## orthorhombic AlNi₂Ca₂ (space group No. 71)
PBEsol+DMFT results
electronic heat capacity coefficient γ: 6.960 mJ/(mol K²)

## La3Ni2N6 (space group I4/mmm), at 3 GPa
PBEsol+DMFT results
electronic heat capacity coefficient γ: 9.66 mJ/(mol K²)

## tetragonal SnInNiPd (space group No. 99)
PBEsol+DMFT results
electronic heat capacity coefficient γ: 4.496 mJ/(mol K²)

## orthorhombic FeZr₃ (1 0 0) (space group No. 63), 4.9 Å film
PBEsol+DMFT results
electronic heat capacity coefficient γ: 20.452 mJ/(mol K²)

## hexagonal Ga₂Mo₂C (space group No. 194), -1.6% uniaxial strain along [0001]
PBEsol+DMFT results
electronic heat capacity coefficient γ: 5.000 mJ/(mol K²)

## cubic PtCoNb₆ (space group No. 200)
PBEsol+DMFT results
electronic heat capacity coefficient γ: 23.544 mJ/(mol K²)

## TiCoGe (space group P-62m), +3.6% biaxial strain in the (0001) plane, other dimensions held
PBEsol+DMFT results
electronic heat capacity coefficient γ: 9.690 mJ/(mol K²)

## FeCuAl (space group P4/nmm)
PBEsol+DMFT results
electronic heat capacity coefficient γ: 26.538 mJ/(mol K²)

## tetragonal Al₂RuCu (space group No. 123), 1 + 1 superlattice
PBEsol+DMFT results
electronic heat capacity coefficient γ: 3.296 mJ/(mol K²)

## orthorhombic Mo₂BC₂ (space group No. 44)
PBEsol+DMFT results
electronic heat capacity coefficient γ: 6.410 mJ/(mol K²)

## Hf2TiRh (space group P4/mmm)
PBEsol+DMFT results
electronic heat capacity coefficient γ: 15.304 mJ/(mol K²)

## monoclinic V₂W₂S₅Te₃ (space group No. 6), -1.5% biaxial strain in the (100) plane
PBEsol+DMFT results
electronic heat capacity coefficient γ: 20.51 mJ/(mol K²)

## YNiAl2 (space group Cmcm)
PBEsol+DMFT results
electronic heat capacity coefficient γ: 3.972 mJ/(mol K²)

## Cu3Au-type SnPd₃, +1.2% biaxial strain in the (001) plane
PBEsol+DMFT results
electronic heat capacity coefficient γ: 1.596 mJ/(mol K²)

## hexagonal Ni₂ZrGe (space group No. 194)
PBEsol+DMFT results
electronic heat capacity coefficient γ: 9.540 mJ/(mol K²)

## tetragonal NiMgP (space group No. 129)
PBEsol+DMFT results
electronic heat capacity coefficient γ: 4.488 mJ/(mol K²)

## tetragonal NiMn₃ (space group No. 139), at 2 GPa
PBEsol+DMFT results
electronic heat capacity coefficient γ: 27.492 mJ/(mol K²)

## tetragonal In₃NiCo₂ (space group No. 139), I4/mmm order with 56% unlike pairs
PBEsol+DMFT results
electronic heat capacity coefficient γ: 24.840 mJ/(mol K²)

## Hf2Nb2CN (space group Cmmm)
PBEsol+DMFT results
electronic heat capacity coefficient γ: 7.206 mJ/(mol K²)

## tetragonal Co₅MgBaP₂ (space group No. 123)
PBEsol+DMFT results
electronic heat capacity coefficient γ: 138.24 mJ/(mol K²)

## tetragonal NiTeO (space group No. 129)
PBEsol+DMFT results
electronic heat capacity coefficient γ: 7.029 mJ/(mol K²)

## monoclinic Ag₄Ni₇ (space group No. 12), on the lattice of Pt7Ag4
PBEsol+DMFT results
electronic heat capacity coefficient γ: 244.0 mJ/(mol K²)

## hexagonal MoY₆Sb₂ (space group No. 189)
PBEsol+DMFT results
electronic heat capacity coefficient γ: 14.256 mJ/(mol K²)

## hexagonal NiTiP (space group No. 194)
PBEsol+DMFT results
electronic heat capacity coefficient γ: 7.617 mJ/(mol K²)

## monoclinic VZrS₄ (space group No. 7)
PBEsol+DMFT results
electronic heat capacity coefficient γ: 48.888 mJ/(mol K²)

## tetragonal Co₄HfGe₃ (space group No. 139)
PBEsol+DMFT results
electronic heat capacity coefficient γ: 43.080 mJ/(mol K²)

## tetragonal RhIr₂Fe (space group No. 119), at 4 GPa
PBEsol+DMFT results
electronic heat capacity coefficient γ: 35.156 mJ/(mol K²)

## rhombohedral Ni₃Co₃Fe (space group No. 160)
PBEsol+DMFT results
electronic heat capacity coefficient γ: 105.42 mJ/(mol K²)

## trigonal Au₂Pt₂Mo (space group No. 164), -1% uniaxial strain along [1-100]
PBEsol+DMFT results
electronic heat capacity coefficient γ: 12.940 mJ/(mol K²)

## cubic SnGaNi (space group No. 216)
PBEsol+DMFT results
electronic heat capacity coefficient γ: 2.535 mJ/(mol K²)

## Heusler AlCo₂Nb (space group No. 225), at 4 GPa
PBEsol+DMFT results
electronic heat capacity coefficient γ: 24.772 mJ/(mol K²)

## Hf6NiSe2 (space group P-62m), (10-10) surface, 12.7 Å film
PBEsol+DMFT results
electronic heat capacity coefficient γ: 20.439 mJ/(mol K²)